{"compound": "Al2PAs", "space_group": "P3m1", "method": "GFN1-xTB (tight binding)", "volume of the conventional unit cell (4 atoms) [Å³]": 85.79}